Simulation summary

Compound; Symmetry; Method; Result; lab value
PbSnS2; #160; r²SCAN+rVV10; "electron DOS mass 0.57 mₑ; m*e along the lightest axis 0.15 mₑ; electron effective mass in the heaviest direction 0.21 mₑ; splitting between the lowest and next conduction bands at the conduction band minimum 1.42 eV; DOS effective mass md* for holes 0.31 mₑ; hole effective mass in the lightest direction 0.12 mₑ"; -
Sr2NiIrO6; #12; r²SCAN+U; "electron DOS mass 6.20 mₑ; minimum interband spacing to the next-higher band over near-edge electron states 0.21 eV; m*e along the lightest axis 1.50 mₑ; electron effective mass in the heaviest direction 36.64 mₑ; splitting between the lowest and next conduction bands at the conduction band minimum 0.38 eV; DOS effective mass md* for holes 9.16 mₑ"; -
InS; #91; r²SCAN+rVV10; "electron DOS mass 1.06 mₑ; m*e along the lightest axis 0.16 mₑ; electron effective mass in the heaviest direction 0.76 mₑ; splitting between the lowest and next conduction bands at the conduction band minimum 0.00 eV; DOS effective mass md* for holes 0.92 mₑ; hole effective mass in the lightest direction 0.28 mₑ"; InS (orthorhombic, Pnnm): electron mass 0.4 m_e
TlFeS2; #12; r²SCAN+rVV10; "electron DOS mass 4.57 mₑ; m*e along the lightest axis 2.42 mₑ; electron effective mass in the heaviest direction 4.05 mₑ; splitting between the lowest and next conduction bands at the conduction band minimum 0.12 eV; DOS effective mass md* for holes 3.03 mₑ; hole effective mass in the lightest direction 1.06 mₑ"; -
BaAuP; #198; r²SCAN+rVV10; "electron DOS mass 1.96 mₑ; m*e along the lightest axis 0.52 mₑ; electron effective mass in the heaviest direction 0.52 mₑ; splitting between the lowest and next conduction bands at the conduction band minimum 0.00 eV; DOS effective mass md* for holes 4.89 mₑ; hole effective mass in the lightest direction 0.90 mₑ"; -